DFT results

Sc2AsO in R-3m
functional: r2SCAN meta-GGA
stiffness matrix element C11: 189 GPa
stiffness matrix element C12: 84.8 GPa
stiffness matrix element C13: 83.9 GPa
stiffness matrix element C33: 213 GPa
stiffness matrix element C44: 92.8 GPa
stiffness matrix element C14: -8.3 GPa

C18H24CuN2O12 in P-1, No. 2
functional: r2SCAN+rVV10
stiffness matrix element C11: 52.2 GPa
stiffness matrix element C12: 29.5 GPa
stiffness matrix element C13: 19.5 GPa
stiffness matrix element C22: 29.0 GPa
stiffness matrix element C23: 15.4 GPa
stiffness matrix element C33: 36.3 GPa

CrMn5O8 in C2/m, No. 12
functional: r2SCAN+U
stiffness matrix element C11: 236 GPa
stiffness matrix element C12: 117 GPa
stiffness matrix element C13: 117 GPa
stiffness matrix element C22: 277 GPa
stiffness matrix element C23: 106 GPa
stiffness matrix element C33: 256 GPa

Ac(OH)3 in P63/m
functional: r2SCAN meta-GGA
stiffness matrix element C11: 74.4 GPa
stiffness matrix element C12: 33.7 GPa
stiffness matrix element C13: 38.2 GPa
stiffness matrix element C33: 130 GPa
stiffness matrix element C44: 12.2 GPa

NbZrGe in I4/mmm, No. 139
functional: r2SCAN meta-GGA
stiffness matrix element C11: 200 GPa
stiffness matrix element C12: 165 GPa
stiffness matrix element C13: 84.0 GPa
stiffness matrix element C33: 305 GPa
stiffness matrix element C44: 81.5 GPa
stiffness matrix element C66: 137 GPa

Zn5Ni4La2 in Fmmm, No. 69
functional: r2SCAN meta-GGA
stiffness matrix element C44: 51.6 GPa
stiffness matrix element C55: 49.7 GPa
stiffness matrix element C66: 36.6 GPa

Ni3MnZrSc in R3m, No. 160
functional: r2SCAN meta-GGA
stiffness matrix element C11: 259 GPa
stiffness matrix element C12: 70.3 GPa
stiffness matrix element C13: 86.5 GPa
stiffness matrix element C33: 273 GPa
stiffness matrix element C44: 59.4 GPa
stiffness matrix element C14: 8.2 GPa

VMnCa2O6 in P21/m, No. 11
functional: r2SCAN+U
stiffness matrix element C44: 110 GPa
stiffness matrix element C55: 67.5 GPa
stiffness matrix element C66: 105 GPa
stiffness matrix element C15: 26.8 GPa
stiffness matrix element C25: 7.7 GPa
stiffness matrix element C35: 20.5 GPa